First-principles data

| crystal | space group | theory | result |
|---|---|---|---|
| BaLaF5 | No. 123 | PBEsol | unit cell volume 106.0 Å³; number of atoms in the cell 7 |
| dolerophanite (Cu2O(SO4)) | - | PBE0 | unit cell volume (Z = 4) 389.8 Å³ |
| ordered SrTe0.2Se0.8 | No. 139 | PBEsol | unit cell volume 623.5 Å³; number of atoms in the cell 20; volume per atom 31.18 Å³ |
| Cd5Se3Te2 | C2/m | PBEsol | unit cell volume 484.1 Å³; number of formula units Z 2 |